Simulation summary

cubic TmPd2Sn (Fm-3m, no. 225)
functional: OFR2
unit cell volume: 298.0 Å³
number of formula units Z: 4
volume per atom: 18.62 Å³

tetragonal MgAlVO4 (P4_1, no. 76)
functional: r2SCAN+U
unit cell volume: 282.2 Å³
number of atoms in the cell: 28

monoclinic CuGaW2O8 (C2/c, no. 15)
functional: DFT-r2SCAN
unit cell volume: 514.5 Å³
number of atoms in the cell: 48
volume per atom: 10.72 Å³

CdZrO2Se (P4/mmm)
functional: DFT-PBEsol
unit cell volume (5 atoms): 90.53 Å³
volume per atom: 18.11 Å³

monoclinic ZnPI (P2_1/m, no. 11)
functional: PBEsol+D3
unit cell volume (Z = 2): 155.5 Å³
volume per atom: 25.91 Å³

rhombohedral In4C2Ge (R3m, no. 160)
functional: rev-vdW-DF2
unit cell volume (hexagonal axes, Z = 3): 437.4 Å³

NaRhS2 (R-3m)
functional: TM
unit cell volume (hexagonal axes): 208.3 Å³
number of formula units Z: 3

trigonal V2O5 (P321, no. 150)
functional: r2SCAN+rVV10
unit cell volume: 121.1 Å³
number of atoms in the cell: 7
volume per atom: 17.30 Å³